Simulation summary

La$_5$Ru$_2$Pd (space group I4/mcm) by r2SCAN => average volume of lanthanum atoms by Bader partitioning 25.6 Å^3, average volume of ruthenium atoms by Bader partitioning 26.7 Å^3, average volume of palladium atoms by Bader partitioning 34.4 Å^3
ScSe$_5$ (space group Cmcm) by r2SCAN+rVV10 => average volume of scandium atoms by Bader partitioning 10.3 Å^3, average volume of selenium atoms by Bader partitioning 28.6 Å^3
BaPb$_3$ (space group R$\bar{3}$m) by r2SCAN => average volume of barium atoms by Bader partitioning 29.2 Å^3, average volume of lead atoms by Bader partitioning 35.9 Å^3
CaAg$_2$ZrF$_8$ (space group Pmmm) by r2SCAN => average volume of silver atoms by Bader partitioning 19.4 Å^3, average volume of calcium atoms by Bader partitioning 11.6 Å^3, average volume of zirconium atoms by Bader partitioning 9.7 Å^3, average volume of fluorine atoms by Bader partitioning 13.3 Å^3
ZrCoAl (space group P-62m) by r2SCAN => average volume of zirconium atoms by Bader partitioning 14.3 Å^3, average volume of cobalt atoms by Bader partitioning 21.7 Å^3, average volume of aluminum atoms by Bader partitioning 11.2 Å^3
MnCu$_6$Zn$_5$ (space group Immm) by r2SCAN => average volume of manganese atoms by Bader partitioning 11.7 Å^3, average volume of copper atoms by Bader partitioning 13.0 Å^3, average volume of zinc atoms by Bader partitioning 12.3 Å^3
NaZn$_4$Sb$_3$ (space group P6$_3$/mmc) by r2SCAN => average volume of sodium atoms by Bader partitioning 10.3 Å^3, average volume of zinc atoms by Bader partitioning 18.1 Å^3, average volume of antimony atoms by Bader partitioning 38.6 Å^3
Y$_2$Cu$_2$O$_5$ (space group Pna2$_1$) by r2SCAN => average volume of yttrium atoms by Bader partitioning 12.5 Å^3, average volume of copper atoms by Bader partitioning 11.5 Å^3, average volume of oxygen atoms by Bader partitioning 14.0 Å^3
Ca$_6$PdPt$_5$ (space group Cmmm) by r2SCAN => average volume of calcium atoms by Bader partitioning 12.6 Å^3, average volume of palladium atoms by Bader partitioning 26.6 Å^3, average volume of platinum atoms by Bader partitioning 29.7 Å^3
WRhPdPt (space group P4mm) by r2SCAN => average volume of tungsten atoms by Bader partitioning 12.9 Å^3, average volume of rhodium atoms by Bader partitioning 15.0 Å^3, average volume of palladium atoms by Bader partitioning 15.1 Å^3, average volume of platinum atoms by Bader partitioning 16.7 Å^3
lithium aluminum disulfide (LiAlS$_2$) (space group Pna2$_1$) by r2SCAN => average volume of lithium atoms by Bader partitioning 3.7 Å^3, average volume of aluminum atoms by Bader partitioning 5.2 Å^3, average volume of sulfur atoms by Bader partitioning 35.3 Å^3
AgCuI2 (space group Pmn21) by r2SCAN+rVV10 => average volume of silver atoms by Bader partitioning 24.9 Å^3, average volume of copper atoms by Bader partitioning 16.7 Å^3, average volume of iodine atoms by Bader partitioning 39.8 Å^3